Computed values

Q: What does DFT-r2SCAN give for Hf₇ZrO₁₆ (space group P1̄)?
A: The net magnetic moment is 0.00 μB/formula unit.

Q: What does HSEsol give for VSn2S5Se (space group P3m1) (remark: doubtful: the cells may be in different spin or electronic states, so their differences needn't come from the stated change; another spin order may be lower)?
A: The M_tot per f.u. is 1.05 μ_B.

Q: What does B3LYP give for UO (space group Fm-3m)?
A: The magnetic moment is 2.67 μB per formula unit.

Task: estimate the r2SCAN+U result for HgNi₃O₄ (space group Pmmm).
Answer: net moment 0.00 μB/formula unit

Task: estimate the DFT-r2SCAN result for NaAl2TaN4 (space group R-3m).
Answer: total spin moment 0.00 μB per formula unit

Q: What does revTPSS give for Pb₂FeNbO₆ (space group Fm3̄m) (remark: not the ground state)?
A: The magnetic moment per formula unit is 5.00 μB.

Q: What does r2SCAN+D4 give for Ge₂Si₅H₂ (space group Cmcm)?
A: The total spin moment is 0.00 μB/formula unit.

Q: What does DFT-r2SCAN give for Th₂TiN₃ (space group Immm)?
A: The total spin moment is 0.00 μB/formula unit.

Task: estimate the DFT-PBEsol result for Sc3CoPd2Ag3Zn3 (space group Imm2).
Answer: magnetic moment 0.49 μB per formula unit

Task: estimate the HSEsol result for ScCr₂AlO₆ (space group R3).
Answer: net moment per formula unit 6.0 μB

Q: What does DFT-r2SCAN give for NaEuPO₄ (space group I4̄)?
A: The total spin moment is 7.0 μB/formula unit.

Task: estimate the r2SCAN+SOC result for Li2UN2 (space group P-3m1) (remark: other calculations of this phase find no net moment).
Answer: net moment 1.90 μB/formula unit

Q: What does DFT (LDA) give for Fe2CoAlC (space group P4/mmm)?
A: The net moment per formula unit is 0.50 μB.

Q: What does DFT-r2SCAN give for double perovskite Ba₂MgUO₆?
A: The magnetic moment is 0.00 μB/formula unit.

Task: estimate the PBE+U result for NaMgCoF₆ (space group C2) (remark: another spin order may be lower).
Answer: total magnetic moment 1.33 μB per formula unit

Task: estimate the PBE+U result for CuCrO₂ (space group C2/m).
Answer: total magnetic moment 0.00 μB/formula unit

Q: What does r2SCAN+rVV10 give for BiSc₈S₄ (space group I4/m)?
A: The net magnetic moment is 0.00 μB per formula unit.

Q: What does r2SCAN+rVV10 give for Ba₄InSb₃O₁₂ (space group P4/mmm)?
A: The total magnetic moment per formula unit is 0.00 μB.

Task: estimate the r2SCAN+rVV10 result for KTiAs (space group P4/nmm) (remark: the magnetic order is undecided).
Answer: net magnetic moment 1.96 μB per formula unit

Q: What does r2SCAN+rVV10 give for Hg₂GaCl₅ (space group Cmme)?
A: The total magnetization is 0.00 μB per formula unit.

Q: What does DFT-r2SCAN give for CaAlSiN3 (space group Cc)?
A: The M_tot per f.u. is 0.00 μ_B.

Task: estimate the DFT-r2SCAN result for Mg3Mo (space group P4/nmm).
Answer: M_tot per f.u. 0.00 μ_B

Task: estimate the WC result for Be12V (space group I4/mmm).
Answer: total magnetization 0.38 μB per formula unit

Task: estimate the DFT-r2SCAN result for Sc8PtIn3 (space group P63mc).
Answer: net magnetic moment 0.00 μB/formula unit

Task: estimate the r2SCANh result for Y2WO6 (space group P2/c).
Answer: total spin moment 0.00 μB per formula unit

Q: What does DFT-r2SCAN give for Y₂GaRuO₆ (space group P2₁/c) (remark: the magnetic order is undecided)?
A: The net moment is 0.00 μB/formula unit.

Q: What does DFT-r2SCAN give for Ba₂CoPtN (space group P4/mmm)?
A: The M_tot per f.u. is 0.00 μ_B.

Task: estimate the r2SCAN+U result for CeTi₂O₆ (space group C2/m).
Answer: magnetic moment 0.00 μB per formula unit

Task: estimate the DFT-r2SCAN result for LiZr₃Sb₅ (space group P6₃/mcm).
Answer: magnetic moment per formula unit 0.00 μB

Q: What does DFT-r2SCAN give for SrZnSn₅ (space group Cc)?
A: The total spin moment is 0.00 μB/formula unit.

Task: estimate the DFT-r2SCAN result for Ba₄Al₅ (space group P6₃/mmc) (remark: the magnetic order is undecided).
Answer: total spin moment 0.84 μB per formula unit

Task: estimate the r2SCAN0 result for CsGdCdSe₃ (space group Cmcm) (remark: in its own antiferromagnetic order).
Answer: total magnetization 0.00 μB per formula unit